Calculated properties

r2SCAN gives Zr8NbPb3C6 (P63/mcm) a net magnetic moment of 0.00 μB/formula unit. r2SCAN+rVV10 predicts that Tl2HgBr4 (Pbam) has a magnetic moment of 0.00 μB per formula unit. PBE predicts that V5Cd2C3 (R-3m) has a magnetic moment of 0.00 μB per formula unit. HSEsol predicts that UCoGa5 (P4/mmm) has a total magnetic moment per formula unit of 0.00 μB. PBEsol predicts that Co2RhNi3Cd6 (Immm) has a net moment per formula unit of 0.23 μB. HLE17 gives TiFeCoSi (P4222) (remark: doubtful; another spin order may be lower) a net magnetic moment of 1.03 μB/formula unit. r2SCAN gives LiPVO4 (Cmcm) a total magnetic moment per formula unit of 0.00 μB. r2SCAN predicts that SrGa2S4 (I-4) has a net moment per formula unit of 0.00 μB.